Simulation summary

With r2SCAN+rVV10, we obtain for La₄SiAs₂ in I4̄2d a total spin moment of 0.00 μB/formula unit. Calculations on RhTeBr in P2/m with r2SCAN+rVV10 yield a magnetic moment per formula unit of 0.00 μB.